compound	symmetry	method	result
VNiTe	P-3m1, trigonal	r2SCAN + spin-orbit coupling	orbital moment of V for c-axis magnetisation -0.005 μB
Y2Fe3Al	P63/mmc	r2SCAN + spin-orbit coupling	orbital moment of Y for c-axis magnetisation -0.003 μB
Cr2AgS4	P2/m, monoclinic	r2SCAN + spin-orbit coupling	Ag orbital moment for magnetization along the b axis 0.013 μB
Ga2CuIr4Ni	P4/mmm, tetragonal	r2SCAN + spin-orbit coupling	orbital moment of Ir for c-axis magnetisation 0.040 μB; orbital moment of Cu for c-axis magnetisation -0.014 μB; orbital contribution to the Cu magnetic moment with spins oriented along the a axis -0.005 μB